First-principles data

r2SCAN+rVV10 gives Y6SnSi2Te3 (C2/m, No. 12) a formation energy relative to the convex hull of 25 meV/atom, an energy of cohesion of 5.19 eV/atom, a density of states at the Fermi energy of 0.14 per eV per atom, a band-structure Sommerfeld coefficient γ_band of 4.1 mJ/(mol K²), a mass per unit volume of 5.37 g/cm³ and a formation energy per atom including spin-orbit coupling of -1.294 eV/atom.

r²SCAN gives Nb4V2Si3C3 (C2/c, No. 15) a formation energy relative to the convex hull of 68 meV/atom, an energy of cohesion of 6.59 eV/atom, a density of states at the Fermi energy of 0.45 per eV per atom, a band-structure Sommerfeld coefficient γ_band of 12.8 mJ/(mol K²) and a mass per unit volume of 6.34 g/cm³.

r²SCAN gives NiRuAs6 (C2/m) a formation energy relative to the convex hull of 0.0 meV/atom, an energy of cohesion of 3.81 eV/atom, a density of states at the Fermi energy of 0.03 per eV per atom, a band-structure Sommerfeld coefficient γ_band of 0.56 mJ/(mol K²) and a mass per unit volume of 6.82 g/cm³.

r²SCAN predicts that HfVCr (Imma, No. 74) has a formation energy relative to the convex hull of 32 meV/atom, an energy of cohesion of 4.81 eV/atom, a density of states at the Fermi energy of 1.44 per eV per atom, a band-structure Sommerfeld coefficient γ_band of 10.20 mJ/(mol K²), a mass per unit volume of 9.75 g/cm³ and a formation energy per atom including spin-orbit coupling of 0.025 eV/atom.

r²SCAN gives Ba2Pt4Ga3Sn (P-4m2, No. 115) a formation energy relative to the convex hull of 48 meV/atom, an energy of cohesion of 4.72 eV/atom, a density of states at the Fermi energy of 0.51 per eV per atom, a band-structure Sommerfeld coefficient γ_band of 12.0 mJ/(mol K²), a mass per unit volume of 10.54 g/cm³ and a formation energy per atom including spin-orbit coupling of -0.830 eV/atom.

r²SCAN predicts that Tb2MgGe2 (P4/mbm, No. 127) has a formation energy relative to the convex hull of 0.0 meV/atom, a density of states at the Fermi energy of 0.26 per eV per atom, a band-structure Sommerfeld coefficient γ_band of 3.05 mJ/(mol K²) and a mass per unit volume of 7.21 g/cm³.

r²SCAN gives Ba9In3N2 (P63/mmc, No. 194) a formation energy relative to the convex hull of 0.0 meV/atom, an energy of cohesion of 3.05 eV/atom, a density of states at the Fermi energy of 0.64 per eV per atom, a band-structure Sommerfeld coefficient γ_band of 21.1 mJ/(mol K²) and a mass per unit volume of 4.91 g/cm³.

r²SCAN gives La2Pt4Ga3Si (P-4m2, No. 115) a formation energy relative to the convex hull of 18 meV/atom, an energy of cohesion of 5.47 eV/atom, a density of states at the Fermi energy of 0.53 per eV per atom, a band-structure Sommerfeld coefficient γ_band of 12.4 mJ/(mol K²), a mass per unit volume of 11.19 g/cm³ and a formation energy per atom including spin-orbit coupling of -1.079 eV/atom.

r²SCAN gives ErTiSi (P4/nmm, No. 129) a formation energy relative to the convex hull of 0.0 meV/atom, a density of states at the Fermi energy of 0.41 per eV per atom, a band-structure Sommerfeld coefficient γ_band of 2.91 mJ/(mol K²), a mass per unit volume of 6.70 g/cm³ and a total magnetization excluding 4f moments of 0.48 μB per formula unit.

r²SCAN gives Sc2MgRh4In (P4/mmm) a formation energy relative to the convex hull of 0.0 meV/atom, an energy of cohesion of 5.13 eV/atom, a density of states at the Fermi energy of 0.30 per eV per atom, a band-structure Sommerfeld coefficient γ_band of 5.68 mJ/(mol K²) and a mass per unit volume of 8.32 g/cm³.

r²SCAN gives Sr2LaAg (P4mm, No. 99) a formation energy relative to the convex hull of 58 meV/atom, an energy of cohesion of 2.69 eV/atom, a density of states at the Fermi energy of 0.80 per eV per atom, a band-structure Sommerfeld coefficient γ_band of 7.56 mJ/(mol K²) and a mass per unit volume of 4.41 g/cm³.

r²SCAN predicts that Ca6Pd2O (P21/c, No. 14) has a formation energy relative to the convex hull of 63 meV/atom, an energy of cohesion of 3.64 eV/atom, a density of states at the Fermi energy of 0.36 per eV per atom, a band-structure Sommerfeld coefficient γ_band of 7.56 mJ/(mol K²) and a mass per unit volume of 3.33 g/cm³.

r²SCAN predicts that Ni3Ga2 (R-3m) has a formation energy relative to the convex hull of 78 meV/atom, an energy of cohesion of 4.22 eV/atom, a density of states at the Fermi energy of 0.36 per eV per atom, a band-structure Sommerfeld coefficient γ_band of 4.20 mJ/(mol K²) and a mass per unit volume of 8.98 g/cm³.

r²SCAN gives VCuSb (P4/nmm, No. 129) a formation energy relative to the convex hull of 44 meV/atom, an energy of cohesion of 3.84 eV/atom, a density of states at the Fermi energy of 0.59 per eV per atom, a band-structure Sommerfeld coefficient γ_band of 4.17 mJ/(mol K²), a mass per unit volume of 7.84 g/cm³ and a formation energy per atom including spin-orbit coupling of -0.137 eV/atom.

r²SCAN gives Mg2Pd8Bi (Immm) a formation energy relative to the convex hull of 85 meV/atom, an energy of cohesion of 3.85 eV/atom, a density of states at the Fermi energy of 0.33 per eV per atom, a band-structure Sommerfeld coefficient γ_band of 8.6 mJ/(mol K²), a mass per unit volume of 10.04 g/cm³ and a formation energy per atom including spin-orbit coupling of -0.327 eV/atom.

r²SCAN gives CaAgGa3 (Cmcm, No. 63) a formation energy relative to the convex hull of 26 meV/atom, an energy of cohesion of 3.07 eV/atom, a density of states at the Fermi energy of 0.32 per eV per atom, a band-structure Sommerfeld coefficient γ_band of 3.75 mJ/(mol K²) and a mass per unit volume of 5.92 g/cm³.